Simulation summary

Calculations on Li2CoGeO4 (P2/m) with rigid-ion Morse (force field) yield a cell volume of 71.61 Å³ and a number of atoms in the cell of 8.
With r2SCAN, we obtain for O4Pt2Zr (I41/a) a cell volume of 318.1 Å³, a number of formula units Z of 4 and a volume per atom of 11.36 Å³.
Calculations on Cl3LiZn (Cmc21) with vdW-DF2 yield a cell volume V of 466.5 Å³, a number of atoms in the cell of 20 and a volume per atom of 23.33 Å³.
With RPBE, we obtain for Cd2S2SeZn (P3m1) a conventional cell volume (6 atoms) of 156.5 Å³ and a volume per atom of 26.08 Å³.